First-principles data

Calculations on Cu5Ag2 in R-3m with MACE-MPA-0 (machine-learned potential) yield a conventional cell volume (hexagonal axes, Z = 3) of 293.2 Å³. Calculations on potassium calcium bromide (KCaBr3) in Cmcm with WC yield a unit-cell volume of 632.9 Å³, a number of formula units Z of 4 and a volume per atom of 31.64 Å³. Calculations on Ag2NiRu in R3m with MACE-MPA-0 (machine-learned potential) yield a unit cell volume (hexagonal axes) of 181.7 Å³ and a number of atoms in the cell of 12. Calculations on TiTe5 in Cmcm with optB86b-vdW yield a volume of the conventional unit cell of 753.8 Å³, a number of formula units Z of 4 and a volume per atom of 31.41 Å³. With r2SCAN meta-GGA, we obtain for SnIn7Ca in Cmmm a cell volume (Z = 4) of 946.4 Å³. With SCAN+rVV10, we obtain for C6H10O3 in P32 a unit cell volume of 457.9 Å³, a number of formula units Z of 3 and a volume per atom of 8.033 Å³. With r2SCAN meta-GGA, we obtain for barium metaniobate (BaNb2O6) in P63/m a volume of the conventional unit cell (Z = 2) of 281.9 Å³ and a volume per atom of 15.66 Å³. With PET-OMAD-S (machine-learned potential), we obtain for Ta2Mo2C3 in C2/m a cell volume (Z = 2) of 163.2 Å³ and a volume per atom of 11.66 Å³. With EAM (force field), we obtain for AgZr2 in I4/mmm (remark: doubtful: it relaxed to a cell whose proportions differ from the given one's by over 8%) a conventional cell volume (Z = 2) of 128.4 Å³. With DFT (PBEsol), we obtain for rock-salt VC in Fm-3m a cell volume V of 70.38 Å³ and a number of atoms in the cell of 8. With r2SCAN+U, we obtain for CrGdTeO6 in P-31c a cell volume of 226.3 Å³ and a number of formula units Z of 2. Calculations on NiTa in P21/m with r2SCAN meta-GGA yield a unit cell volume of 56.30 Å³ and a number of formula units Z of 2.